According to DFT (r2SCAN), γ-Ba₄Ta₂O₉ (space group P6₃/m) has a volume of the unit cell of 531.6 Å³ and a number of atoms in the cell of 30. At the r2SCAN+D4 level, Ge₃Si₂H₂I₂ (space group P-3m1) shows a volume of the unit cell (Z = 1) of 212.8 Å³. At the DFT (r2SCAN) level, TiTaRe₂Mo₂ (space group Imm2) shows a volume of the unit cell (12 atoms) of 198.5 Å³ and a volume per atom of 16.55 Å³. According to DFT (r2SCAN), HfTiGe (space group P-62m) has a volume of the unit cell (Z = 3) of 158.9 Å³. According to r2SCANh, NaZnAs (space group P4/nmm) has a volume of the unit cell of 120.9 Å³, a number of formula units Z of 2 and a volume per atom of 20.15 Å³. According to PET-OMAD-S+D3(BJ) (machine-learned potential), alpha-quartz SiO2 (space group P3221) has a volume of the unit cell (Z = 3) of 111.1 Å³. According to DFT (PBE), open-framework silicon (Si24) (space group Cmcm) has a volume of the unit cell (24 atoms) of 527.6 Å³ and a volume per atom of 21.98 Å³. According to DFT (PBEsol), Nb3MoRu2 (space group Cmmm) has a volume of the unit cell (Z = 2) of 188.5 Å³. According to PET-MAD-S 1.6 (machine-learned potential), Cu₂AuIn (space group F-43m) has a volume of the unit cell of 249.2 Å³ and a number of formula units Z of 4. According to DFT (r2SCAN), Rb₂HOCl (space group P2₁/m) has a volume of the unit cell of 241.9 Å³, a number of atoms in the cell of 10 and a volume per atom of 24.19 Å³. According to AM05, shandite-type Pd₃Pb₂Se₂ has a volume of the unit cell (hexagonal axes) of 438.0 Å³ and a number of formula units Z of 3. At the BEEF-vdW level, lead sesquioxide (Pb₂O₃) (space group P2₁/c) shows a volume of the unit cell of 331.8 Å³ and a number of atoms in the cell of 20. According to DFT (r2SCAN), Ir₂BeSi (space group Fm-3m) has a volume of the unit cell (16 atoms) of 189.1 Å³. At the DFT (PBEsol) level, KSnSb (space group P63mc) shows a volume of the unit cell of 215.0 Å³, a number of formula units Z of 2 and a volume per atom of 35.83 Å³. According to DFT-LDA, PtSi₂ (space group Pnnm) has a volume of the unit cell (Z = 2) of 93.75 Å³. According to DFT (PBEsol), IrMnS₄ (space group P2₁/c) has a volume of the unit cell of 165.4 Å³ and a number of formula units Z of 2. At the MS-B86bl level, ReFeB₂ (space group Amm2) shows a volume of the unit cell of 72.65 Å³ and a number of formula units Z of 2. At the PET-OMat-S (machine-learned potential) level, MnFe₅In₄ (space group P4/mmm) shows a volume of the unit cell of 154.0 Å³ and a number of atoms in the cell of 10. At the r2SCAN+D3(BJ) level, CaNbBi₂O₈ (space group Cmmm) shows a volume of the unit cell (Z = 2) of 329.5 Å³. At the DFT (r2SCAN) level, Mg₄ZnSe₅ (space group Cmc2₁) shows a volume of the unit cell of 1023 Å³ and a number of atoms in the cell of 40. According to DFT (r2SCAN), V₆MoFe (space group P4/mmm) has a volume of the unit cell (Z = 1) of 104.3 Å³. According to DFT (PBE), AlB2-type niobium diboride has a volume of the unit cell (Z = 1) of 28.00 Å³ and a volume per atom of 9.335 Å³. According to rev-vdW-DF2, HfVSe4 (space group C2/m) has a volume of the unit cell (Z = 2) of 268.8 Å³. According to SevenNet-l3i5 (machine-learned potential), MgLu₂RhO₆ (space group R-3) has a volume of the unit cell (hexagonal axes) of 357.7 Å³, a number of formula units Z of 3 and a volume per atom of 11.92 Å³.